Computed values

- amorphous La51Ti49 oxide: r²SCAN+rVV10 (remark: a learned potential made the glass) vibrational contribution to the entropy at 300 K 2.59 k_B per atom, zero-point vibrational energy (ZPVE) 63.5 meV atom⁻¹
- tetragonal EuSi$_{2}$ [I4$_{1}$/amd]: r²SCAN energy above the ground-state hull 0.0 meV atom⁻¹, atomisation energy per atom 4.41 eV/atom, D(E$_{F}$) 0.34 per eV per atom, γ$_{bare}$ 2.43 mJ/(mol K²), density 5.55 g cm⁻³ [measured: density 5.46 g/cm³ (tetragonal)]
- rhombohedral Y$_{8}$GaTe$_{4}$S$_{3}$ [R-3m]: r²SCAN+rVV10 energy above the ground-state hull 23 meV atom⁻¹, atomisation energy per atom 5.34 eV/atom, D(E$_{F}$) 0.26 per eV per atom, γ$_{bare}$ 9.8 mJ/(mol K²), density 5.65 g cm⁻³, formation energy E$_{f}$ calculated with spin–orbit coupling (SOC) -1.767 eV/atom
- tetragonal La$_{2}$Ni$_{4}$InSn$_{3}$ [P-4m2]: r²SCAN energy above the ground-state hull 0.0 meV atom⁻¹, atomisation energy per atom 4.41 eV/atom, D(E$_{F}$) 0.70 per eV per atom, γ$_{bare}$ 16.5 mJ/(mol K²), density 8.03 g cm⁻³, formation energy E$_{f}$ calculated with spin–orbit coupling (SOC) -0.547 eV/atom
- monoclinic Zr$_{5}$Sc$_{3}$Fe$_{2}$Co$_{6}$ [C2]: PBEsol+DMFT electronic specific heat coefficient C$_{el}$/T 72.88 mJ/(mol K²)
- monoclinic Ca$_{6}$As$_{2}$N [P2$_{1}$/c]: r²SCAN+rVV10 energy above the ground-state hull 73 meV atom⁻¹, atomisation energy per atom 3.75 eV/atom, D(E$_{F}$) 0.07 per eV per atom, γ$_{bare}$ 1.44 mJ/(mol K²), density 2.86 g cm⁻³
- cubic Ba$_{3}$GaO [Pm-3m]: r²SCAN+rVV10 energy above the ground-state hull 22 meV atom⁻¹, atomisation energy per atom 3.84 eV/atom, D(E$_{F}$) 0.70 per eV per atom, γ$_{bare}$ 8.20 mJ/(mol K²), density 5.25 g cm⁻³
- cubic OsIr$_{3}$Al$_{4}$ [Im-3m]: r²SCAN, harmonic ω$_{upper}$/ω$_{lower}$ of the lowest phonon gap (r2SCAN, 1 if none) 1.5, E$_{ZPE}$ (r2SCAN) 44.2 meV atom⁻¹, entropy of lattice vibrations at 298 K at the r2SCAN level 208.0 J/(mol K)
- cubic CrSi [Pm-3m]: PBEsol+DMFT electronic specific heat coefficient C$_{el}$/T 22.42 mJ/(mol K²)
- monoclinic BaNi$_{2}$Bi$_{2}$ [C2/m]: r²SCAN energy above the ground-state hull 104 meV atom⁻¹, atomisation energy per atom 3.56 eV/atom, D(E$_{F}$) 0.73 per eV per atom, γ$_{bare}$ 8.60 mJ/(mol K²), density 9.05 g cm⁻³, formation energy E$_{f}$ calculated with spin–orbit coupling (SOC) -0.344 eV/atom
- Pd3Pt2Au4 [C2/m]: r²SCAN energy above the ground-state hull 57 meV atom⁻¹, atomisation energy per atom 4.18 eV/atom, D(E$_{F}$) 0.71 per eV per atom, γ$_{bare}$ 15.12 mJ/(mol K²), density 17.15 g cm⁻³, formation energy E$_{f}$ calculated with spin–orbit coupling (SOC) -0.038 eV/atom
- triclinic Bi$_{2}$FePd$_{3}$O$_{8}$ [P-1]: r²SCAN+U energy above the ground-state hull 0.0 meV atom⁻¹, D(E$_{F}$) 0.22 per eV per atom, γ$_{bare}$ 7.1 mJ/(mol K²), density 8.64 g cm⁻³, formation energy E$_{f}$ calculated with spin–orbit coupling (SOC) -1.057 eV/atom